orthorhombic In3GeO6 in Cmc21 was studied in r²SCAN, where its unit cell volume (Z = 4) equals 517.6 Å³ and its volume per atom equals 12.94 Å³.
monoclinic AlTaO4 (aluminum orthotantalate) in P2/c was studied in r²SCAN, where its volume of the conventional unit cell (Z = 2) equals 120.4 Å³.